Computed values

Compound	Space group	Case	Method	Median velocity of phonons carrying heat along the worst-conducting direction [km/s]	Median τ of heat-carrying phonons along the direction of lowest κ [ps]
Mo2Se3S	P-6m2	at T = 300 K	r²SCAN+rVV10	1.5	180